Calculations on Y5Cu (C2/m) with r2SCAN yield a maximum spin moment within an atomic sphere of 0.15 Bohr magnetons. Calculations on Co5Al6 (No. 71) (-0.8% uniaxial strain along [100]) with PBEsol yield a mean atomic volume of 12.1 Å3/atom. With r²SCAN+U, we obtain for a CrTc2O2F7(203) slab (No. 15) (remark: may be polar) a specific surface energy of 1.04 J m-2. With PET-OMAD-S (machine-learned potential), we obtain for PtAg (R-3m) a ΔEf of 0.00 eV atom⁻¹. With r2SCAN, we obtain for Ga3AlO6 (No. 2) a frequency of the most intense IR-active phonon of 583 cm^-1, an integrated intensity of the strongest infrared absorption band of 1391 km/mol, a total infrared absorption intensity of 6774 km/mol and a highest polar longitudinal optical phonon frequency of 816 cm^-1. With revTPSS, we obtain for TaWSi2C4 (No. 156) a density of electronic states g(E) within roughly 0.2 eV on either side of the Fermi level of 0.412 states/eV per atom. With r2SCAN, we obtain for Sr2CuRhO6 (No. 87) a bare conduction-electron plasma energy Ep of 2.00 eV, a minimum Drude plasma frequency over polarization directions of 1.70 eV, an energy of the lowest plasmon mode of 4.89 eV, an above-plasmon transparency window width of 0.00 eV, a −Re(ε)/Im(ε) at a wavelength of 633 nm of 0.09 and a solar energy absorption of an opaque layer of 62 %. With r2SCAN, we obtain for Pd6GaGe (No. 123) a number of 4s electrons per germanium atom in filled states of 1.5, a Ge 4s-band center vs. EF (occupied states) of -8.27 eV, a number of 4p electrons per germanium atom in filled states of 2.5 and a Ge 4p-band center vs. EF (occupied states) of -4.30 eV. With PET-MAD-S 1.6 (machine-learned potential), we obtain for PdCu4Sn (No. 216) a minimum optical phonon frequency ω_min at the Γ point (imaginary modes negative) of 44.94 cm^-1. With r²SCAN with spin–orbit coupling, we obtain for TiCrMnAl (F-43m) an orbital moment of Ti for a-axis magnetisation of -0.006 Bohr magnetons, an orbital moment of Cr for a-axis magnetisation of -0.010 Bohr magnetons and an orbital moment of Mn for a-axis magnetisation of 0.012 Bohr magnetons. Calculations on Co/Sr site exchange in SrCo2As2 (No. 139) (charge: 0) with r2SCAN (remark: ends as another defect, in which an exchanged atom lies far from the site that it was given) yield a defect formation energy E_form of a closely spaced antisite pair of 4.51 eV. Calculations on ZrNiCuAl (F-43m) (+0.75% biaxial strain in the (001) plane) with EAM (force field) yield a mean atomic volume of 15.0 Å3/atom. Calculations on RaPb3Cl8 (No. 221) with r²SCAN+rVV10 yield an avg. Bader charge (Ra) of 1.64 e, an avg. Bader charge (Pb) of 1.39 e and an avg. Bader charge (Cl) of -0.73 e. Calculations on RbErGeBr6 (No. 149) with r²SCAN+rVV10 (remark: 4f levels left out) yield a hull distance of 27 meV atom⁻¹ and a mass per unit volume of 4.12 g/cc. Calculations on CaCd3Se4 (No. 121) with r²SCAN+rVV10 yield a computed band-gap energy of 1.69 eV. With r²SCAN with HSE06 band edges, we obtain for the point defect V_{Se} in Cu2MgSiTeSe3 (No. 8) (site 2a at 0.89 0 0.74) (remark: further charges may be stable) a zero-phonon line (ZPL) for electron capture at q = +2 of 1.07 eV, a lattice relaxation energy for electron capture by the +2 charge state of 0.18 eV, an average phonon energy for electron capture in charge state +2 of 28 meV, a lower-bound estimate of the Huang–Rhys parameter S for electron trapping in charge state +2 of 6.2, a classical barrier for nonradiative electron capture in the +2 charge state of 1.15 eV and a peak emission energy Eem for electron capture at charge +2 (if radiative) of 0.90 eV. With r2SCAN, we obtain for the (01-12) surface of CdGeO3 ilmenite (R-3) (ending in O over CdO, from the bulk band edges) a conduction band minimum below the vacuum level of 4.70 eV. With vdW-DF-cx, we obtain for xenotime holmium phosphate a C33 of 375 GPa, a C44 of 77.7 GPa and a C66 of 17.7 GPa. With HSE06 with spin–orbit coupling, we obtain for hole carriers in AgAlTeS (No. 9) a Seebeck coefficient (1e+18 cm⁻³ doping, 300 K) of 498 μV K⁻¹, a Seebeck coefficient (1e+19 cm⁻³ doping, 300 K) of 311 μV K⁻¹, a Seebeck coefficient (1e+20 cm⁻³ doping, 300 K) of 183 μV K⁻¹ and a Seebeck coefficient (1e+21 cm⁻³ doping, 300 K) of 96 μV K⁻¹. Calculations on C13H11BF2N2O (No. 2) with r²SCAN+rVV10 yield an electron effective mass along a direction 10° from [100] of 8.8 mₑ. Calculations on ordered Mg0.5Zn0.5Te0.5S0.5 (No. 160) with derived from AMSET without the carriers' screening of phonons (r²SCAN's bands fitted to HSE06's, with spin-orbit coupling), and from the phonons' Boltzmann equation (r²SCAN+rVV10) yield a p-type zT_max at 600 K with κ_lat extrapolated from 300 K of 0.061. Calculations on hole carriers in Ba3AlP3 (No. 64) with HSE06 with spin–orbit coupling yield a largest ratio of power factor to scattering time at 300 K of 10 ×10¹⁰ W/(m K² s), a largest ratio of power factor to scattering time at 600 K of 20 ×10¹⁰ W/(m K² s) and a largest ratio of power factor to scattering time at 900 K of 26 ×10¹⁰ W/(m K² s). With r²SCAN+U, we obtain for Cr(SO4)F (No. 2) a computed direct band gap of 3.25 eV. With r²SCAN+rVV10, we obtain for Pm-3m BaSnO3(100) on P42/mnm MgSb2O6(100) a W_sep of 1.57 J m-2, a minimum distance across the interface d_min of 1.90 Å and an interface dipole potential step ΔV of -2.16 eV. Calculations on Ba2TaMoN5 (Cmc21) (at 600 K) with r2SCAN yield a lattice thermal conductivity along the a axis of 3.0 W/mK, a κ_lat (b axis) of 0.95 W/mK and a lattice thermal conductivity along the c axis of 1.1 W/mK. Calculations on hole carriers in CaFe2O4-type strontium scandate with r²SCAN with spin–orbit coupling yield a Seebeck coefficient (1e+18 cm⁻³ doping, 300 K) of 675 μV K⁻¹, a Seebeck coefficient (1e+19 cm⁻³ doping, 300 K) of 477 μV K⁻¹, a Seebeck coefficient (1e+20 cm⁻³ doping, 300 K) of 283 μV K⁻¹ and a Seebeck coefficient (1e+21 cm⁻³ doping, 300 K) of 110 μV K⁻¹. Calculations on Ba5Bi2O2 (C2/m) with HSE06 yield a computed band-gap energy of 1.44 eV. With MACE-MPA-0 (machine-learned potential), we obtain for CsCuClBr (No. 63) a mean atomic volume of 32.2 Å3/atom. Calculations on CaPdPtGe2 (No. 129) with r2SCAN yield a bare conduction-electron plasma energy Ep of 4.92 eV, a minimum Drude plasma frequency over polarization directions of 3.07 eV, an energy of the lowest plasmon mode of 13.78 eV, a −Re(ε)/Im(ε) at a wavelength of 633 nm of 0.99, a solar energy absorption of an opaque layer of 33 % and a visible light transmission (VLT) through a 10 nm film of 39 %. Calculations on SmSnF7 (No. 14) (at 600 K) with r2SCAN yield an a-axis κph within one 100 nm crystallite of 1.2 W/mK, a lattice thermal conductivity κL of an individual 100 nm crystallite along the b axis of 1.2 W/mK and an intragrain lattice thermal conductivity along c for a grain size of 100 nm of 1.3 W/mK. With r2SCAN, we obtain for Cu9Ag (No. 47) a bare conduction-electron plasma energy Ep of 8.60 eV, a minimum Drude plasma frequency over polarization directions of 8.30 eV, a −Re(ε)/Im(ε) at a wavelength of 633 nm of 1.3, a solar energy absorption of an opaque layer of 19 %, a visible light transmission (VLT) through a 10 nm film of 40 % and a hyperbolic window width of 0.00 eV. With r²SCAN+rVV10 with HSE06 band edges, we obtain for Fm-3m Ca(100) on I-42m Cu2ZnGeSe4(001) (remark: this method failed a lab check: a barrier's change between two metals on one substrate) an n-type Schottky barrier height of 0.00 eV and a p-type Schottky barrier height of 0.79 eV.